Calculated properties

- Ti3Ir2NiGa2Al [Amm2, #38]: r²SCAN+SOC conventional cell volume (Z = 2) 262.5 Å³
- LaLu31O32(O2)16 [Cm]: r²SCAN cell volume 2342 Å³, number of formula units Z 2, volume per atom 12.20 Å³